NbRhGa2 [P4/mmm] / r2SCAN meta-GGA (remark: metallic, and in good metals electrons carry most of the heat) / B/G: 2.47 / longitudinal sound velocity: 5.48 km s⁻¹ / S-wave velocity VS: 2.81 km s⁻¹ / average acoustic velocity: 3.15 km s⁻¹ / θD: 381 K / κL,min: 1.0 W/(m K)
sodium strontium gallium arsenide (Na₃Sr₃GaAs₄) [P6₃mc] / r2SCAN+rVV10 / B/G: 1.57 / longitudinal sound velocity: 4.23 km s⁻¹ / S-wave velocity VS: 2.48 km s⁻¹ / average acoustic velocity: 2.75 km s⁻¹ / θD: 273 K / κL,min: 0.57 W/(m K)